Compound  Symmetry  System  Method  V/N [Å³/atom]
Ti3WPd2  Cmmm  at 3 GPa  GGA-PBEsol  15.0